Sc4PI5 (C2/m) was studied in r2SCAN+rVV10, where its unit cell volume (Z = 2) equals 573.0 Å³.